formula; space group; system; functional; remark; total energy with respect to the ferromagnetically initialized calculation [meV per Cr atom]
Zr2Cr2CN3; Imm2; spins alternating (001) planes; DFT-r2SCAN; doubtful: it includes the strain energy of another functional's geometry; -54.24